1. Na3PbCe2S6 (C2/m): r2SCAN cohesive energy 4.35 eV/atom, density 4.23 g/cm³, formation energy with spin-orbit coupling -1.690 eV/atom
2. Ba2Sr4Ca (C2/m): r2SCAN cohesive energy 1.85 eV/atom, density 2.72 g/cm³
3. LiCuNp2O2Te2 (P-4m2): r2SCAN cohesive energy 5.11 eV/atom, density 8.70 g/cm³, formation energy with spin-orbit coupling -2.004 eV/atom